DFT results

| Crystal | Method | Remark | Result |
|---|---|---|---|
| non-crystalline silicon germanium magnesium oxide (Ge/(Si+Ge+Mg) = 0.24, Mg/(Si+Ge+Mg) = 0.2) | r2SCAN+rVV10 | a learned potential made the glass; this method failed its lab check; its conductivities tend to be low | Allen-Feldman thermal conductivity (600 K) 0.955 W/(m K) |
| non-crystalline aluminum silicon hafnium oxide (Si/(Al+Si+Hf) = 0.33, Hf/(Al+Si+Hf) = 0.2) | r2SCAN+rVV10 | a learned potential made the glass; this method failed its lab check; its conductivities tend to be low | Allen-Feldman thermal conductivity (600 K) 1.08 W/(m K) |
| non-crystalline boron silicon sodium oxide (Si/(B+Si+Na) = 0.22, Na/(B+Si+Na) = 0.08) | r2SCAN+rVV10 | a learned potential made the glass; this method failed its lab check; its conductivities tend to be low | Allen-Feldman thermal conductivity (100 K) 0.329 W/(m K); Allen-Feldman thermal conductivity (150 K) 0.440 W/(m K); Allen-Feldman thermal conductivity (200 K) 0.527 W/(m K); Allen-Feldman thermal conductivity (250 K) 0.597 W/(m K); Allen-Feldman thermal conductivity (400 K) 0.748 W/(m K); Allen-Feldman thermal conductivity (500 K) 0.816 W/(m K) |
| amorphous Si63Al32Ca5 oxide | r2SCAN+rVV10 | a learned potential made the glass; this method failed its lab check; its conductivities tend to be low | Allen-Feldman thermal conductivity (100 K) 0.441 W/(m K); Allen-Feldman thermal conductivity (150 K) 0.619 W/(m K); Allen-Feldman thermal conductivity (200 K) 0.743 W/(m K); Allen-Feldman thermal conductivity (250 K) 0.834 W/(m K); Allen-Feldman thermal conductivity (400 K) 0.994 W/(m K); Allen-Feldman thermal conductivity (500 K) 1.05 W/(m K) |